First-principles data

When Ru2FeSi (2 1 1) [Fm-3m, cubic] is calculated with r²SCAN, the work function is 4.42 eV.
We ran GGA-PBEsol on a (100) film of PdAg3 (film thickness ca. 12 Å, {0001} surface in the underlying hexagonal setting) and found that its work function is 4.75 eV.
We ran r²SCAN on AuAl (1 1 0) [P2_1/m, monoclinic] (terminated by Al over Al and 2 Au) and found that its work function is 4.26 eV.
We ran r²SCAN on YZr2N3 (1 0 1) [I4/mmm, tetragonal] (terminated by N over Zr, N and Zr) and found that its work function is 3.41 eV.
We ran HSE on Nb5V (1 1 0) [C2/m, monoclinic] (d_slab = 12.2 Å) and found that its work function is 3.54 eV.
When Ba2Zn (0 0 1) [I4/mmm, tetragonal] (terminated by Ba over Zn) is calculated with r2SCAN+rVV10, the work function is 2.67 eV.
We ran GGA-PBEsol on a (110) film of ScPt2In (about 9 Å thick) (remark: doubtful) and found that its work function is 4.17 eV.
When Ba3Au2In4 (2 0 -1) [C2/m, monoclinic] (terminated by Ba over In) is calculated with r²SCAN, the work function is 2.89 eV.
When the (100) surface of NiTeF2 [P2/c] (ending in Te over F) is calculated with r2SCAN+rVV10, the work function is 5.22 eV.
We ran GGA-PBEsol on MnFe5Al6 (0 1 0) [Cmmm, orthorhombic] (d_slab = 6.1 Å) and found that its work function is 4.78 eV.
When Ca3Rh4Al12 (10-11) [P6_3/mmc, hexagonal] (terminated by Al over Al and 2 Ca) is calculated with r²SCAN, the work function is 3.34 eV.
When ErPtIn (11-21) [P-62m, hexagonal] (terminated by 2 Pt over 2 Er) is calculated with r²SCAN, the work function is 3.77 eV.
We ran r²SCAN on Ti9C2N4 (11-23) [P-3c1, trigonal] and found that its work function is 3.96 eV.
We ran r²SCAN on Rh6Sn3B2Bi2 (10-10) [P-62m, hexagonal] and found that its work function is 4.44 eV.
When the (101) surface of SrIrIn5 [P4/mmm] is calculated with r²SCAN, the work function is 2.98 eV.
When the (21-30) surface of NiAs-type PtSb [P63/mmc] is calculated with r²SCAN, the work function is 4.71 eV.